First-principles data

CaMg2Pd4Sn [R-3m] by r2SCAN => zz component of the Ca electric-field-gradient tensor in its principal axis system 0.82 ×10²¹ V/m², electric field gradient asymmetry η at the calcium nucleus 0.00, absolute value of the nuclear quadrupole coupling constant of calcium 0.808 MHz, frequency of the uppermost Ca NQR line 0.173 MHz, zz component of the Mg electric-field-gradient tensor in its principal axis system -0.04 ×10²¹ V/m², electric field gradient asymmetry η at the magnesium nucleus 0.00
As1 Au1 Cu2 Se4 [I-42m, No. 121] by TM => volume 22.2 Å³ per atom
Co1 Ge1 Pa1 [Pnma, No. 62] by derived from AMSET without the carriers' screening of phonons (r2SCAN's bands fitted to HSE06's, with spin-orbit coupling), and from the phonons' Boltzmann equation (r2SCAN) => p-type zT_max at 900 K with κ_lat extrapolated from 300 K 1.58
Hf1 Pt2 Sn1 [Cmcm, No. 63] by r2SCAN => ΔH_f -0.91 eV per atom
O4 Ti1 V1 [P1, No. 1] by r2SCAN+U => magnetisation μ_0M 0.17 T
ordered CaSe0.8Te0.2 [I4/m, No. 87] by PET-OMat-S+D3(BJ) (machine-learned potential) => B_0 49 GPa
Ga2 Mg5 Zn12 [C2/m, No. 12] by r2SCAN => resistivity × MFP, worst axis 15.1 ×10⁻¹⁶ Ω m²
Li4PdSbO6 [C2] by r2SCAN => T_CW -15 K
Al2 Cu2 Pd1 Pt1 Ti2 [P-4m2, No. 115] by r2SCAN => interband ε_2 at 3 eV 11, interband ε_2 at 5 eV 12
Mg2Zn2SnGeO8 [C2/m] by PBEsol => theoretical lowest direct bandgap 2.189 eV
Al1 Mg1 Pt2 [P4/mmm, No. 123], uniaxially strained by +1% along [001], zero transverse strain by MS0 => mean density of states in a window of roughly ±0.2 eV centred on E_F 0.238 states/eV per atom, Fermi velocity averaged over the Fermi surface 8.718 10⁵ m/s, strain energy per atom 1.148 meV atom⁻¹, stress along the uniaxial loading direction (positive for tension) 2.353 GPa
Co4 Fe1 Zn2 [Cmmm, No. 65] by r2SCAN => ΔH_f 0.00 eV per atom
GaIn3As4 [Pmn21] by PBEsol => volume 26.7 Å³ per atom
Rb2 Sn1 Te4 (0 0 1) [Pnma, No. 62] by r2SCAN => surface energy σ 0.19 J/m²
ordered Rb0.75K0.25BrF [Amm2, No. 38] by PBEsol => ε_s 9.0
ordered IrAsSe0.75S0.25 [R3, No. 146] by PBEsol => lowest zone-center optical phonon frequency (negative if imaginary) 117.8 cm⁻¹, mean electronic dielectric constant ε_∞ 16.72, zero-frequency electronic refractive index (directional average) 4.089